Calculated properties

[HISS] monoclinic ordered In0.5GaAl0.5NP (Pm): unit cell volume = 128.5 Å³, number of atoms in the cell = 8, volume per atom = 16.07 Å³
[MACE-MPA-0 (machine-learned potential)] tetragonal Al5Ru2Co2Rh (P4/mmm): unit cell volume (10 atoms) = 128.3 Å³, volume per atom = 12.83 Å³
[r²SCAN] tetragonal ordered LaPd2Ga1.5Al0.5 (P-4m2): cell volume = 196.2 Å³, number of atoms in the cell = 10
[r2SCAN+SOC] cubic Sn8PtIr3 (Pm-3m): unit cell volume (12 atoms) = 259.7 Å³
[PET-OMat-S (machine-learned potential)] SrCaZnBi2 (Cmc21): unit-cell volume = 641.3 Å³, number of formula units Z = 4
[SevenNet-0 (machine-learned potential)] rhombohedral BiHgP (R3m) (remark: doubtful: it relaxed to a cell whose proportions differ from the given one's by over 8%): volume of the conventional unit cell (hexagonal axes, 9 atoms) = 264.6 Å³
[r²SCAN] Mn5PtCo6 (Cmmm): cell volume (Z = 2) = 293.2 Å³, volume per atom = 12.22 Å³
[GGA-PBE] tetragonal Pd2UGe2 (I4/mmm): volume of the unit cell (Z = 2) = 184.5 Å³, volume per atom = 18.45 Å³
[GGA-PBEsol] orthorhombic Pb4SeTe3 (Pmmm): cell volume V = 257.6 Å³, number of formula units Z = 1, volume per atom = 32.20 Å³
[LDA] rock-salt YSb (Fm-3m): unit cell volume (8 atoms) = 223.5 Å³
[GGA-PBEsol] rhombohedral Pt3Zn2 (R-3m): unit cell volume (hexagonal axes, Z = 3) = 218.0 Å³, volume per atom = 14.53 Å³
[PET-OMAD-S (machine-learned potential)] hexagonal AlHf4C2Se (P-6m2): volume of the unit cell = 127.1 Å³, number of atoms in the cell = 8
[r²SCAN] tetragonal AlTcGe (I4mm): unit cell volume (Z = 2) = 84.84 Å³, volume per atom = 14.14 Å³
[GGA-PBEsol] rhombohedral ZnBe6S2Se5 (R3m): unit-cell volume (hexagonal axes, 42 atoms) = 706.6 Å³, volume per atom = 16.82 Å³
[vdW-DF2] chalcopyrite CuInSe2 (I-42d): unit cell volume = 447.5 Å³, number of atoms in the cell = 16
[MACE-MPA-0 (machine-learned potential)] orthorhombic W2Nb2C3N (Fmm2): unit cell volume = 346.5 Å³, number of atoms in the cell = 32
[r2SCAN+U] Cu4O(AsO4)2 (P-1): unit cell volume = 362.4 Å³, number of atoms in the cell = 30
[r²SCAN] monoclinic Bi3Sn2Hg2As (C2): unit cell volume = 556.6 Å³, number of atoms in the cell = 16, volume per atom = 34.79 Å³
[PET-MAD-S 1.6 (machine-learned potential)] tetragonal Cs2N3I (P4/mbm): unit cell volume = 364.5 Å³, number of atoms in the cell = 12, volume per atom = 30.37 Å³
[MS1] orthorhombic TaMo2Si3 (Amm2): cell volume = 175.6 Å³, number of atoms in the cell = 12
[GGA-PBE] CuZnO2 (P3m1): unit cell volume = 48.40 Å³, number of formula units Z = 1
[r²SCAN] monoclinic RaNa2Si2O6 (P2_1): cell volume = 320.3 Å³, number of atoms in the cell = 22
[r²SCAN] tetragonal Al3ZnCa (I4mm): unit cell volume = 197.1 Å³, number of atoms in the cell = 10
[r2SCAN+U] cubic Cr3SrO4 (Pm-3n): volume of the conventional unit cell (Z = 2) = 193.4 Å³
[MACE-MPA-0 (machine-learned potential)] triclinic V5NbHf2S12 (P1): unit cell volume = 393.3 Å³, number of formula units Z = 1
[r²SCAN] monoclinic NaVO4H2 (Pc): unit cell volume = 161.3 Å³, number of atoms in the cell = 16
[GGA-PBEsol] tetragonal CoCuCsS2 (I-4m2): unit cell volume (Z = 2) = 203.1 Å³
[SevenNet-l3i5 (machine-learned potential)] tetragonal ZrAl2BaO6 (P4/mmm): volume of the conventional unit cell (10 atoms) = 107.7 Å³
[GFN1-xTB (tight binding)] monoclinic W2Se3S (Cm): volume of the unit cell = 438.1 Å³, number of formula units Z = 4
[PET-MAD-S 1.6 (machine-learned potential)] cubic RuVP (F-43m): volume of the conventional unit cell = 179.5 Å³, number of formula units Z = 4
[PET-MAD-S 1.6 (machine-learned potential)] delafossite AlCuO2 (R-3m): cell volume (hexagonal axes) = 119.0 Å³, number of formula units Z = 3
[r²SCAN] orthorhombic Zn2GeSiN4 (Pmn2_1): cell volume V = 172.2 Å³, number of formula units Z = 2, volume per atom = 10.76 Å³